CaZnBi (space group C2/m)
functional: r2SCAN+rVV10
states at the Fermi level: 0.025 per eV per atom

Nb3CP (space group Cmcm)
functional: r²SCAN
states at the Fermi level: 0.54 per eV per atom

ordered BaGe0.5Si0.5 (space group Amm2)
functional: r²SCAN
states at the Fermi level: 0.35 per eV per atom

Rh3PtBi4 (space group P2/m)
functional: r²SCAN
states at the Fermi level: 0.61 per eV per atom

Tl2Sn3Se6 (space group C2/m)
functional: r2SCAN+rVV10
states at the Fermi level: 0.53 per eV per atom

La2Ni3CuAs4 (space group P-4m2)
functional: r²SCAN
states at the Fermi level: 0.33 per eV per atom

Co5RuAl6 (space group Cmmm)
functional: r²SCAN
states at the Fermi level: 0.21 per eV per atom

La2Au4Zn3Al (space group P-4m2)
functional: r²SCAN
states at the Fermi level: 0.65 per eV per atom

Nb6FeAs2 (space group P-62m)
functional: r²SCAN
states at the Fermi level: 0.67 per eV per atom

MoMn3Ga2C2 (space group P3m1)
functional: r²SCAN
states at the Fermi level: 0.46 per eV per atom

PbFe(BO3)2 (space group R-3)
functional: r2SCAN+U
states at the Fermi level: 0.060 per eV per atom

MgPd12In3 (space group P4/mmm)
functional: r²SCAN
states at the Fermi level: 0.78 per eV per atom